formula	symmetry	method	remark	result
Bi	Fm-3m	DFT-PBE	-	volume of the unit cell (4 atoms) 127.7 Å³
ZrTi2GeO8	P2	PET-OMat-S (machine-learned potential)	-	unit cell volume (12 atoms) 147.1 Å³
ordered Sn0.5Si0.5O2	Cmmm	DFT (r2SCAN)	-	unit cell volume (12 atoms) 118.2 Å³
ZrTa2MoS8	Pmm2	SCAN+rVV10	doubtful	unit cell volume (Z = 1) 238.6 Å³
Cu6HfWTe4Se4	F-43m	DFT (r2SCAN)	-	volume of the unit cell 1574 Å³; number of atoms in the cell 64
C28H22O2S4	P21/c	DFT (LDA)	-	volume of the unit cell (Z = 2) 1108 Å³
Ti2IrCo2Al	Amm2	vdW-DF-cx	-	conventional cell volume (Z = 2) 159.6 Å³
Cs2Pb2I5Br	Amm2	AM05	-	unit-cell volume 950.4 Å³; number of formula units Z 2